Computed values

| crystal | symmetry | case | expt. | theory | remark | result |
|---|---|---|---|---|---|---|
| amorphous Al82Y13Hf5 oxide | - | - | - | r²SCAN | a learned potential made the glass | static relative permittivity 10.7 |
| ScGaS₃ | Pnma | - | - | r²SCAN | - | mean atomic volume 23.1 A^3/atom |
| Ca₂AuGa | Amm2 | - | - | r²SCAN | - | avg. Bader charge (Ca) 1.36 e; avg. Bader charge (Au) -1.71 e; avg. Bader charge (Ga) -1.01 e |
| LuPoBr | Pmmn | - | - | r²SCAN shifted to the HSE06 gap + spin-orbit coupling | - | long-wavelength index of refraction 2.61; optical dielectric constant 6.83; refractive index n (λ = 589 nm) 3.27; double refraction at long wavelengths 0.501; birefringence value (Δn) at λ = 589 nm 1.226; energy at which direct absorption first reaches 1 per micrometre 2.03 eV |
| Hf2ZrC2F2 | R-3m | - | - | r²SCAN | - | net magnetic moment μ 0.00 μB per atom |
| aluminum antimonide | F4̄3m | temperature: 300, bands: hse06, carriers: electrons, doping: 19 | - | strained cells' stresses (r²SCAN+rVV10) | - | input longitudinal modulus for the AMSET calculation 100 GPa |
| Ag₂VO₂(AsO₄) | P1̄ | N-for-O substitution (N_O), Wyckoff 2i, at 0.4 0.62 0.31 in direct coordinates | - | r²SCAN with HSE06 band edges | - | N_unpaired (q = +1) 2; N_unpaired (q = 0) 1; N_unpaired (q = -1) 0.00 |
| AgInHfTe3 | Cmcm | - | - | r²SCAN+rVV10 shifted to the HSE06 gap | - | calculated onset–gap separation (E_onset − E_gap) 0.19 eV; energy at which direct absorption first reaches 10 per micrometre 1.44 eV; direct optical absorption coefficient α at λ = 589 nm 46 per μm; photovoltaic efficiency limit of a 0.5 μm film from direct optical transitions 8.0 % |
| LiCaZn4Ga2Al2 | C222 | - | - | MACE-MPA-0 (machine-learned potential) | - | mean atomic volume 18.8 A^3/atom |
| (213) Fe₂BiO surface | I4₁/amd | - | - | r²SCAN | - | surface formation energy 0.36 J m-2 |
| Mg2HgZnSe4 | I-42m | F on Se's site | - | r²SCAN+rVV10 with HSE06 band edges | further charges may be stable | trap level E_t − E_v (1−/1+) 1.71 eV; trap depth E_c − E_t (1−/1+) 0.42 eV |
| Zr₅Co₄Zn | P4/mmm | - | - | r²SCAN | - | Zr 4d PDOS per atom integrated over occupied states 3.3; barycentre of the filled part of the Zr 4d band referenced to the Fermi energy -2.18 eV; Co 3d PDOS per atom integrated over occupied states 7.7; barycentre of the filled part of the Co 3d band referenced to the Fermi energy -2.42 eV; Zn 3d PDOS per atom integrated over occupied states 9.9; barycentre of the filled part of the Zn 3d band referenced to the Fermi energy -7.21 eV |
| Cu₂MgCl₄ | P4̄2m | - | - | r²SCAN+D3(BJ) | - | min. optical phonon freq. at Γ (imag. as negative) 41.09 cm^-1; orientationally averaged electronic relative permittivity ε_r,∞ 3.379; directionally averaged long-wavelength refractive index 1.838; birefringence Δn (n_e − n_o) -0.039 |
| Sc₃SiSe₂ | Immm | - | - | r²SCAN | - | Sc 3d partial density of states at the Fermi level per eV per Sc atom 0.53; Si 3p partial density of states at the Fermi level per eV per Si atom 0.093; Se 4p partial density of states at the Fermi level per eV per Se atom 0.051 |
| MgTiN2 | R-3m | - | - | HSE06 | - | HSE06 Raman efficiency of the most intense line above 50 cm⁻¹ 1294.3 10⁻⁹ per cm and steradian; HSE06 differential Raman cross section per unit volume summed over all non-LO lines above 50 cm⁻¹ 2337.9 10⁻⁹ per cm and steradian; HSE06 area fraction of the strongest peak in the Raman spectrum 55 %; maximum phonon frequency ω_max at Γ (HSE06, no NAC) 711 cm^-1 |
| AgAu₃Al | P2₁/c | - | - | r²SCAN | - | V_zz(Ag) -2.60 ×10²¹ V/m²; V_zz(Al) 1.73 ×10²¹ V/m²; EFG asymmetry parameter η at the Al site 0.93; magnitude of the Al quadrupole coupling constant 6.12 MHz; max. NQR freq. (Al) 1.64 MHz |
| Ca₄SbBr₅ | C2/m | - | - | HSE06 | - | average Ca-site bond length (6 nearest neighbors) 3.029 Å |
| CaPt₃B | P6̄m2 | N-for-B substitution (N_B), 1 out of 6 | - | PET-OMAD-S (machine-learned potential) | - | ΔE_sub 3.98 eV |
| Ag₂CuTeSe₄ | I4̄ | - | - | r²SCAN+rVV10 | - | second-order elastic constant C11 65.3 GPa; second-order elastic constant C12 56.3 GPa; second-order elastic constant C44 4.5 GPa |
| As₂Se₂S | R3̄m | - | As2Se2S (amorphous): optical gap 1.62 eV (298 K, photon energy where absorption coefficient is about 8 cm-1, optical transmission) | HSE06 | - | calculated energy gap 0.86 eV |
| Sr₂Ca(BO₃)₂ | C2/m | - | - | r²SCAN | - | frequency of the highest polar LO mode 1377 cm^-1 |
| CuSnO(AsO₄) | C2/c | - | - | r²SCAN | - | interband contribution to ε_2 at 3 eV 1.2; interband contribution to ε_2 at 5 eV 1.7 |
| aluminum sulfide | Cc | - | - | r²SCAN | - | mean Bader basin volume V_Bader of Al 5.3 Å³; mean Bader basin volume V_Bader of S 32.8 Å³ |
| Ti4NbC4 | C2/m | - | - | phonons alone in r²SCAN, at 300 K | - | electron λ_mfp (300 K, r2SCAN) 10.3 nm |